Computed values

Sn3PS4F3 in R3 was studied in r2SCAN meta-GGA, where its energy harvesting figure of merit in the optimum orientation equals 2.1 GPa.